{"compound": "tetragonal MnTa3", "space_group": "P4/mmm", "method": "GGA-PBEsol", "lowest ω_opt(Γ) (< 0 if imaginary) [cm^-1]": 126.7, "orientation-averaged linear thermal expansion coefficient αL(300 K) [×10⁻⁶ K⁻¹]": 6.892, "Grüneisen constant γ at 300 K": 1.803, "molar heat capacity at constant pressure and 300 K [J/(mol K)]": 98.60, "third-law entropy at 298.15 K [J/(mol K)]": 140.68}
{"compound": "orthorhombic La2Rh3Si5", "space_group": "Ibam", "method": "r²SCAN, harmonic, at constant volume", "constant-volume heat capacity at 298 K (r2SCAN, harmonic approximation) [J/(mol K)]": 227}